First-principles data

La₃InTe₆ (lanthanum indium telluride) (space group No. 36) / r2SCAN+rVV10 / mean Bader charge on lanthanum atoms 1.74 e / mean Bader charge on indium atoms 0.82 e / mean Bader charge on tellurium atoms -1.01 e
CsVSeS₂ (space group No. 2) / r2SCAN+rVV10 / mean Bader charge on cesium atoms 0.82 e / mean Bader charge on vanadium atoms 1.54 e / mean Bader charge on selenium atoms -0.51 e / mean Bader charge on sulfur atoms -0.92 e
PdBr₂ (palladium bromide) (space group No. 15) / r2SCAN+rVV10 / mean Bader charge on palladium atoms 0.47 e / mean Bader charge on bromine atoms -0.24 e
KPdBrF2 (space group Cmcm) / DFT (r2SCAN) / mean Bader charge on potassium atoms 0.89 e / mean Bader charge on palladium atoms 0.84 e / mean Bader charge on bromine atoms -0.32 e / mean Bader charge on fluorine atoms -0.71 e